DFT results

crystal, space group, system, theory, remark, result
CuBa2O2Cl, R-3m, "wavelength: 248, thickness: 2000, diameter: 80, bias: 5, gap: HSE06, bands: semilocal, electron mobility: 11, permittivity: 11", "a photodiode's simulation (drift-diffusion from r²SCAN and HSE06, with an input set by hand)", with an input set by hand, photodiode 3 dB bandwidth 0.95 GHz; QE at 248 nm 100 %; η × f_3dB 0.95 GHz; saturation current density J_sat 80.2 A/cm²
icosahedral boron arsenide (B6As), -, -, "a photodiode's simulation (drift-diffusion, with HSE06's gap and carriers and r²SCAN+rVV10's spectrum)", "for evenly absorbed light, since the calculation absorbs none", photodiode 3 dB bandwidth 89.06 GHz; saturation current density J_sat 55684.9 A/cm²
silicon monoselenide (SiSe), P21/c, "wavelength: 940, thickness: 600, diameter: 5, bias: 1.2, gap: HSE06, bands: hse06", "a photodiode's simulation (drift-diffusion, with HSE06's gap and carriers and r²SCAN+rVV10's spectrum)", -, photodiode 3 dB bandwidth 9.38 GHz; QE at 940 nm 21 %; η × f_3dB 1.97 GHz; saturation current density J_sat 2628.9 A/cm²
AlSiCN, P3m1, -, "a photodiode's simulation (drift-diffusion, with HSE06's gap and AMSET on r²SCAN's bands)", -, photodiode 3 dB bandwidth 18.79 GHz; η × f_3dB 18.79 GHz; saturation current density J_sat 1245.15 A/cm²; QE at 193 nm 100 %